{"formula": "Ga4BiAs3", "sg": "Amm2", "case": "at 300 K", "xc": "r2SCAN+rVV10", "cubic-to-harmonic force ratio in percent at classical thermal displacements": 17, "four-phonon share of heat-carrying phonon scattering in per cent": 13, "tunnelling contribution as a percentage of thermal conductivity": 1}
{"formula": "Zr4TiSiSb2", "sg": "I4/mcm", "case": "(310) facet", "xc": "r2SCAN", "surface energy per unit area [J/m2]": 1.64}
{"formula": "BaAg2ZrS4", "sg": "I222", "xc": "r2SCAN+rVV10 and r2SCAN", "conduction-band Fröhlich electron–phonon coupling constant": 1.64, "polaronic binding energy of a conduction electron [meV]": 39, "conduction-band polaron mass [m₀]": 0.96, "hole Fröhlich coupling constant": 1.24, "E_b (hole polaron) [meV]": 29, "m_pol (holes) [m₀]": 0.51}
{"formula": "RbScC2O6", "sg": "R-3", "xc": "r2SCAN", "atomic volume [A^3/atom]": 13.6}
{"formula": "SrCa4P8", "sg": "C2/m", "case": "point defect V_Ca, Wyckoff site 4g, x = 0, y = 0.33, z = 0, growth conditions minimizing the defect's E_form", "xc": "r2SCAN with HSE06 band edges", "defect formation energy ΔH_D,q (q = -2, E_F = E_V) [eV]": 4.03}
{"formula": "dolomite-type SrMgC2O6", "xc": "TASK", "remark": "doubtful", "reciprocal of the direction-averaged inverse hole effective mass [m₀]": 4.274}
{"formula": "Ta4Au", "sg": "I4/m", "case": "under biaxial strain of +2% in the (110) plane", "xc": "HSE06", "average DOS within approximately ±0.2 eV of the Fermi level [states/eV per atom]": 0.687, "E(ε) − E(0) [meV per atom]": 10.58, "mean in-plane stress (negative in compression) [GPa]": 4.614}
{"formula": "Nb7W", "sg": "I4/mmm", "xc": "r2SCAN", "plasma frequency ω_p [eV]": 7.64, "root-mean-square Fermi velocity [×10⁵ m/s]": 5.78, "product of electrical resistivity ρ and carrier mean free path λ [×10⁻¹⁶ Ω m²]": 5.21, "lowest Drude plasma frequency [eV]": 6.94, "max. plasma freq. [eV]": 7.97, "ρ × λ (best axis) [×10⁻¹⁶ Ω m²]": 4.72}